Calculated properties

hexagonal intermetallic Sc6NiGa2 (space group P-62m), neutral scandium interstitial (Sc_{i}), 27-atom supercell, referenced to the pure elements by PET-OMat-S (machine-learned potential) → formation energy E_f 1.32 eV
tetragonal TiSiO4 (titanium orthosilicate) (space group I41/a) by PBEsol+DMFT → largest paramagnetic-state d-shell local moment at long times 0.060 Bohr magnetons, largest instantaneous d-shell magnetic moment 1.156 Bohr magnetons
Hf2Te (space group C2/m) by r2SCAN meta-GGA → vib. free energy (50 K) 21 meV atom⁻¹, vib. free energy (100 K) 15 meV atom⁻¹, vib. free energy (200 K) -11 meV atom⁻¹, vib. free energy (298 K) -48 meV atom⁻¹, vib. free energy (600 K) -207 meV atom⁻¹, vib. free energy (1000 K) -478 meV atom⁻¹
AuCrSe4 (space group P2/m) by r2SCAN meta-GGA → bulk modulus K 44 GPa